Simulation summary

We ran DFT-LDA on AuScSSe [P3m1] and found that its cell volume V (4 atoms) is 90.35 Å³.
We ran MS-B86bl on TaIrCoAl [P4mm] and found that its cell volume V (Z = 1) is 54.43 Å³.
We ran hybrid DFT (HSE06) on α-aluminum(III) oxide [R-3c] and found that its cell volume V (hexagonal axes, Z = 6) is 253.8 Å³.
When C<sub>14</sub>H<sub>17</sub>ClN<sub>2</sub>O<sub>3</sub> [P-1] is calculated with r2SCAN+rVV10, the cell volume V (Z = 2) is 674.9 Å³ and the volume per atom is 9.120 Å³.
We ran DFT (r2SCAN) on Sc<sub>5</sub>GeSe<sub>5</sub> [C2/m] and found that its cell volume V (22 atoms) is 486.0 Å³.
When Li3GaF6 [Pna21] is calculated with DFT (r2SCAN), the cell volume V is 392.4 Å³ and the number of formula units Z is 4.
We ran EAM (force field) on Ta<sub>3</sub>Ag [Pm-3n] and found that its cell volume V is 149.4 Å³ and its number of formula units Z is 2.
We ran r2SCAN+rVV10 on Bi<sub>9</sub>Te [Pmma] and found that its cell volume V (20 atoms) is 692.4 Å³.
When KLaAlF<sub>7</sub> [C2/m] is calculated with r2SCANh, the cell volume V is 552.8 Å³ and the number of formula units Z is 4.
When La<sub>4</sub>Ru<sub>4</sub>SiGe<sub>3</sub> [I4mm] is calculated with PET-OMAD-S (machine-learned potential), the cell volume V is 512.8 Å³ and the number of formula units Z is 2.
We ran DFT (r2SCAN) on lithium magnesium borate [P6<sub>3</sub>/m] and found that its cell volume V is 110.2 Å³, its number of atoms in the cell is 12 and its volume per atom is 9.180 Å³.
When Y<sub>2</sub>GaSn<sub>2</sub>As [Amm2] is calculated with DFT (PBE), the cell volume V (Z = 2) is 290.4 Å³.
We ran DFT (r2SCAN) on AgMn<sub>4</sub>S<sub>8</sub> [F-43m] and found that its cell volume V (52 atoms) is 992.2 Å³.
When GeSi<sub>3</sub>O<sub>8</sub> [P2/m] is calculated with DFT (r2SCAN), the cell volume V is 97.89 Å³, the number of atoms in the cell is 12 and the volume per atom is 8.158 Å³.
We ran vdW-DF3-opt2 on YTe<sub>3</sub>Se [P4/nmm] and found that its cell volume V is 301.0 Å³, its number of atoms in the cell is 10 and its volume per atom is 30.10 Å³.
When Fe<sub>2</sub>Co<sub>3</sub>Sn [P-3m1] is calculated with DFT (r2SCAN), the cell volume V (6 atoms) is 76.35 Å³ and the volume per atom is 12.72 Å³.
When GdCoGe [Pnma] is calculated with DFT (r2SCAN), the cell volume V (12 atoms) is 216.0 Å³.
When Nb<sub>2</sub>CrMn<sub>3</sub>Ru<sub>6</sub> [C2/m] is calculated with DFT (PBEsol), the cell volume V (24 atoms) is 331.2 Å³ and the volume per atom is 13.80 Å³.
When Pd5Al [P4/mmm] is calculated with DFT (PBEsol), the cell volume V is 86.02 Å³ and the number of atoms in the cell is 6.
We ran DFT (PBE) on W3Os5 [P63/mmc] and found that its cell volume V (16 atoms) is 239.4 Å³.
When BaRu<sub>2</sub>BiP [I4mm] is calculated with hybrid DFT (HSE06), the cell volume V is 228.9 Å³, the number of formula units Z is 2 and the volume per atom is 22.89 Å³.
We ran PET-MAD-S 1.6 (machine-learned potential) on sodium fluoride [F-43m] and found that its cell volume V is 130.7 Å³ and its number of formula units Z is 4.
We ran GAM on Sr2OTe [Cmcm] and found that its cell volume V is 481.6 Å³ and its number of formula units Z is 4.
When Cd2Ta2O7 [Fd-3m] is calculated with PW91+U, the cell volume V (88 atoms) is 1162 Å³ and the volume per atom is 13.20 Å³.